First-principles data

Al₃Rh₂W (P4/mmm) was studied in optPBE-vdW, where its unit cell volume equals 85.36 Å³, its number of formula units Z equals 1 and its volume per atom equals 14.23 Å³.